First-principles data

At the GFN1-xTB (tight binding) level, HfTiSi8C10 in Cm shows a unit cell volume of 469.6 Å³ and a number of formula units Z of 2.
According to DFT (PBEsol), fluorite-type magnesium fluoride has a unit cell volume (12 atoms) of 120.3 Å³.
According to DFT (r2SCAN), Ti2Zn3In3 in Pmmm has a unit cell volume of 140.2 Å³ and a number of formula units Z of 1.
According to hybrid DFT (HSE06), Ba2AuP in R-3m has a unit cell volume (hexagonal axes) of 451.3 Å³ and a number of formula units Z of 3.
According to hybrid DFT (HSE06), Cs2PtCl2Br2 in Pmm2 has a unit cell volume of 287.6 Å³ and a number of atoms in the cell of 7.
According to r²SCAN+rVV10, NaTlAl2Se4 in I422 has a unit cell volume (Z = 2) of 390.4 Å³.
At the r²SCAN+U level, CaCu3O4 in P4/mmm shows a unit cell volume (Z = 1) of 96.24 Å³.
According to DFT (r2SCAN), Ni5Sb2 in C2/m has a unit cell volume (Z = 4) of 372.1 Å³ and a volume per atom of 13.29 Å³.
According to hybrid DFT (HSE06), Ca2InSn in P4/mmm has a unit cell volume of 111.7 Å³ and a number of atoms in the cell of 4.
At the hybrid DFT (HSE06) level, Ag2HgSiSe2S2 in C2 shows a unit cell volume (16 atoms) of 386.9 Å³ and a volume per atom of 24.18 Å³.
At the SevenNet-0 (machine-learned potential) level, CdS (cadmium sulfide) in Pmmn shows a unit cell volume of 343.7 Å³ and a number of formula units Z of 6.
According to PET-OMat-S (machine-learned potential), LiTaTe2 in P6_3/mmc has a unit cell volume of 183.0 Å³, a number of atoms in the cell of 8 and a volume per atom of 22.87 Å³.
At the vdW-DF-C09 level, SnGeS2 in Pmc2_1 shows a unit cell volume (8 atoms) of 175.6 Å³.
At the GFN1-xTB (tight binding) level, GaAl4PAs4 in R3m shows a unit cell volume (hexagonal axes) of 659.9 Å³ and a number of atoms in the cell of 30.
At the PET-MAD-S 1.6 (machine-learned potential) level, RuGe in Pm-3m shows a unit cell volume (Z = 1) of 27.27 Å³ and a volume per atom of 13.63 Å³.
At the DFT (r2SCAN) level, Mg3S2Te in P-3m1 shows a unit cell volume (12 atoms) of 243.4 Å³.
According to revPBE, TaNbN2 in Imm2 has a unit cell volume of 88.40 Å³ and a number of formula units Z of 2.
At the DFT (r2SCAN) level, CaMg2N2 (calcium magnesium nitride) in P-3m1 shows a unit cell volume of 65.41 Å³, a number of formula units Z of 1 and a volume per atom of 13.08 Å³.
At the DFT (r2SCAN) level, Li15Cu8Sn6 in R-3m shows a unit cell volume (hexagonal axes, 87 atoms) of 1336 Å³.
At the MACE-MPA-0 (machine-learned potential) level, orthorhombic tridymite (silica) in C222_1 shows a unit cell volume of 378.9 Å³ and a number of formula units Z of 8.
According to PBE+D3(BJ), MoVS4 in P-6m2 has a unit cell volume of 101.2 Å³, a number of formula units Z of 1 and a volume per atom of 16.86 Å³.
According to DFT (r2SCAN), TaN (tantalum nitride) in P6_3/mmc has a unit cell volume (Z = 2) of 43.18 Å³.
At the r²SCAN+rVV10 level, AlHTe in C2/m shows a unit cell volume (Z = 8) of 514.1 Å³ and a volume per atom of 21.42 Å³.
According to r²SCAN0, rhombohedral samarium has a unit cell volume (hexagonal axes) of 323.3 Å³ and a number of atoms in the cell of 9.
At the DFT (PBEsol) level, RuNiAgAl2 in I4mm shows a unit cell volume of 134.2 Å³ and a number of atoms in the cell of 10.
At the vdW-DF2 level, C4H8N10S8 in P-1 shows a unit cell volume of 437.6 Å³ and a number of atoms in the cell of 30.
At the DFT (r2SCAN) level, V4FeCo5Al2 in I4/mmm shows a unit cell volume (24 atoms) of 284.3 Å³.
At the rev-vdW-DF2 level, TaPt2Se2S3Te in Cm shows a unit cell volume (Z = 2) of 381.6 Å³.
At the PET-OMat-S (machine-learned potential) level, RhCo in Cmmm shows a unit cell volume of 52.58 Å³ and a number of atoms in the cell of 4.
At the DFT (PBE) level, rock-salt MgS in Fm-3m shows a unit cell volume (8 atoms) of 142.5 Å³ and a volume per atom of 17.81 Å³.
According to rev-vdW-DF2, WVP2Cl2 in P-6m2 has a unit cell volume (Z = 1) of 100.0 Å³.
According to PET-OMat-S (machine-learned potential), MgFePd6 in P4/mmm has a unit cell volume (Z = 1) of 121.0 Å³.